First-principles data

* trigonal cesium uranium fluoride (Cs2UF6) in No. 164: r2SCAN+U energy above hull 43 meV/atom, density 5.42 g/cm³
* tetracalcium phosphate (Ca$_{4}$O(PO$_{4}$)$_{2}$): r2SCAN meta-GGA energy above hull 0.0 meV/atom, cohesive energy 5.86 eV/atom, density 3.09 g/cm³ [observed: density = 3.06 g/cm³ (monoclinic)]